Calculated properties

Task: estimate the r2SCAN result for half-Heusler YAuSn in F-43m.
Answer: unit cell volume 300.6 Å³, number of formula units Z 4 and volume per atom 25.05 Å³

Q: What does PBE give for Ba3Ga2Al6 in I4/mmm?
A: The unit cell volume (22 atoms) is 576.8 Å³.

Task: estimate the AM05 result for SbI3 (antimony(III) iodide) in #173.
Answer: unit cell volume (Z = 2) 369.1 Å³

Q: What does PBEsol give for MnP-type nickel monosilicide in #62?
A: The unit cell volume (8 atoms) is 94.50 Å³.

Q: What does r2SCAN give for Np2NiIr3 in #166?
A: The unit cell volume (hexagonal axes) is 311.2 Å³ and the number of atoms in the cell is 18.

Q: What does optB88-vdW give for TaPd2Cu in I4/mmm?
A: The unit cell volume (Z = 2) is 118.8 Å³.

Task: estimate the HSE06 result for stannite Cu2HgGeS4 in I-42m.
Answer: unit cell volume (16 atoms) 322.9 Å³ and volume per atom 20.18 Å³

Task: estimate the r2SCAN result for Co3Ni2 in R-3m.
Answer: unit cell volume (hexagonal axes) 159.8 Å³ and number of formula units Z 3

Q: What does r2SCAN give for Ag4Zn6F19 in #5?
A: The unit cell volume (58 atoms) is 774.3 Å³.

Q: What does PBEsol give for Li3Ir2 in #194?
A: The unit cell volume (Z = 2) is 137.4 Å³ and the volume per atom is 13.74 Å³.

Task: estimate the r2SCAN result for Ba3SnS4 in #221.
Answer: unit cell volume 252.9 Å³ and number of atoms in the cell 8

Q: What does MACE-MPA-0 (machine-learned potential) give for HfTiO4 in I41/a?
A: The unit cell volume is 260.8 Å³ and the number of atoms in the cell is 24.

Q: What does r2SCAN give for MAX-phase Mo2GaC?
A: The unit cell volume (8 atoms) is 106.2 Å³ and the volume per atom is 13.28 Å³.

Task: estimate the r2SCAN result for Ga (elemental gallium) in #220.
Answer: unit cell volume 213.7 Å³ and number of atoms in the cell 12

Task: estimate the PBE result for GaVGe2 in #156.
Answer: unit cell volume (Z = 3) 223.5 Å³

Task: estimate the LDA result for Ga2AsSb in P-4m2.
Answer: unit cell volume (8 atoms) 199.4 Å³